DFT results

r²SCAN run on Ti3CoZn (P21/m, monoclinic) finished: maximum spin moment within an atomic sphere = 0.64 μ_B
r2SCAN+U run on BaSrMo2O6 (I4/mmm, tetragonal) finished: maximum spin moment within an atomic sphere = 1.03 μ_B
r2SCAN+rVV10 run on Ca2CoIr (R3m) finished: maximum spin moment within an atomic sphere = 1.57 μ_B
r2SCAN+rVV10 run on Rb2NpSnTe4 (P2/m) finished: maximum spin moment within an atomic sphere = 3.38 μ_B
r2SCAN+U run on KFeMo2O8 (C2/c, monoclinic) finished: maximum spin moment within an atomic sphere = 4.04 μ_B
r²SCAN run on CaCo2Zn9 (I41/amd) finished: maximum spin moment within an atomic sphere = 1.47 μ_B, mean spin-splitting energy over the uppermost 1 eV of the occupied bands = 0.062 eV, average spin splitting in the lowest 1 eV of unoccupied states = 0.081 eV, max. current spin polarization P_max = 13 %, total energy of the lowest non-AM ordering minus that of the lowest AM ordering = 5.2 meV per magnetic atom
r²SCAN run on Cr5As4 (I4/m) finished: maximum spin moment within an atomic sphere = 2.77 μ_B
r²SCAN run on Mo6Fe7 (R-3m, rhombohedral) finished: maximum spin moment within an atomic sphere = 2.71 μ_B
r²SCAN run on Mn3FeN (Pm-3m, cubic) finished: maximum spin moment within an atomic sphere = 3.02 μ_B
r2SCAN+U run on Tl2CuF8 (C2/m, monoclinic) finished: maximum spin moment within an atomic sphere = 0.81 μ_B
r2SCAN+rVV10 run on AmS2Cl2 (C2/m, monoclinic) finished: maximum spin moment within an atomic sphere = 5.67 μ_B
r²SCAN run on MnPt12Sb3 (P4/mmm) finished: maximum spin moment within an atomic sphere = 4.23 μ_B
r²SCAN run on hexagonal Co3N finished: maximum spin moment within an atomic sphere = 1.35 μ_B, total energy of the lowest non-AM ordering minus that of the lowest AM ordering = -34 meV per magnetic atom
r²SCAN run on V2NiPd (P4/mmm) finished: maximum spin moment within an atomic sphere = 0.97 μ_B
r2SCAN+rVV10 run on RaMnS2 (Cmcm, orthorhombic) finished: maximum spin moment within an atomic sphere = 3.99 μ_B
r2SCAN+U run on KCoF4 (Cmcm, orthorhombic) finished: maximum spin moment within an atomic sphere = 3.08 μ_B, total energy of the lowest non-AM ordering minus that of the lowest AM ordering = -62 meV per magnetic atom